orthorhombic palladium diselenide, n-type carriers; HSE06+SOC; largest ratio of power factor to scattering time at 300 K: 10 ×10¹⁰ W/(m K² s); largest ratio of power factor to scattering time at 600 K: 28 ×10¹⁰ W/(m K² s); largest ratio of power factor to scattering time at 900 K: 49 ×10¹⁰ W/(m K² s)